Simulation summary

PBEsol+SOC gives Nb on the Np site (Nb_Np) in cubic Np-Al compound NpAl3 (space group No. 221) (substituted fraction x = 1/8) (remark: not the ground state) a near-Fermi-level density of states (DOS, window half-width ≈ 0.4 eV) of 1.251 states/eV per atom, a total magnetization of the cell of 23.47 μ_B, a max. atomic spin moment m_s of 3.146 μ_B and a magnitude of the largest atomic orbital magnetic moment of 3.082 μ_B.

r2SCAN+rVV10 gives ScIrCoIn (space group I-4m2) a near-Fermi-level density of states (DOS, window half-width ≈ 0.4 eV) of 0.402 states/eV per atom.

DFT-PBEsol predicts that a neutral Ga antisite on the N site (Ga_N) in hexagonal Ti4CuGaN2 (titanium copper gallium nitride) (space group No. 187) (supercell of 32 atoms) has a near-Fermi-level density of states (DOS, window half-width ≈ 0.4 eV) of 0.596 states/eV per atom.

rVV10 predicts that Bi on the W site (Bi_W) (site 2 of 3) in orthorhombic TaW3Se6Te2 (space group No. 25) (substituted fraction x = 1/6) has a near-Fermi-level density of states (DOS, window half-width ≈ 0.4 eV) of 0.428 states/eV per atom.

DFT (LDA) gives rhombohedral MnHgTe2 (manganese mercury telluride) (space group No. 166) (ferromagnetic alignment) a near-Fermi-level density of states (DOS, window half-width ≈ 0.4 eV) of 0.634 states/eV per atom, a near-E_F spin polarization of -13.93 % and a max. atomic spin moment m_s of 2.983 μ_B.

AM05 predicts that Al3Rh3NiPd2Zn3 (space group Imm2) has a near-Fermi-level density of states (DOS, window half-width ≈ 0.4 eV) of 0.387 states/eV per atom.

DFT (r2SCAN) predicts that trigonal InAl2NAs2 (space group No. 156) (keeping the InGa2NAs2 lattice) has a near-Fermi-level density of states (DOS, window half-width ≈ 0.4 eV) of 0.087 states/eV per atom.

DFT (r2SCAN) predicts that Hf on the Ti site (Hf_Ti) in orthorhombic Ti2V2GaS8 (titanium vanadium gallium sulfide) (space group No. 44) (substituted fraction x = 1/4) has a near-Fermi-level density of states (DOS, window half-width ≈ 0.4 eV) of 0.246 states/eV per atom, a near-E_F spin polarization of 37.58 %, a total magnetization of the cell of 9.276 μ_B and a max. atomic spin moment m_s of 1.812 μ_B.

optB88-vdW predicts that Sr2MgIr4Sb3 (space group C222) has a near-Fermi-level density of states (DOS, window half-width ≈ 0.4 eV) of 0.526 states/eV per atom.

DFT (r2SCAN) predicts that a neutral vacant Ti site (Va_Ti) (12-fold site) in hexagonal Ti6BP2 (space group No. 189) (supercell of 27 atoms) has a near-Fermi-level density of states (DOS, window half-width ≈ 0.4 eV) of 0.615 states/eV per atom.

DFT-PBEsol predicts that a neutral vacant N site (Va_N) in cubic Ba3SnN (barium tin nitride) (space group No. 221) (supercell of 40 atoms) (remark: doubtful) has a near-Fermi-level density of states (DOS, window half-width ≈ 0.4 eV) of 0.905 states/eV per atom.

DFT (r2SCAN) predicts that tetragonal Ru-Ir-Co compound Ru2Ir9Co (space group No. 123) (-1% equibiaxial strain in (100)) has a near-Fermi-level density of states (DOS, window half-width ≈ 0.4 eV) of 0.887 states/eV per atom and a near-E_F spin polarization of -2.23 %.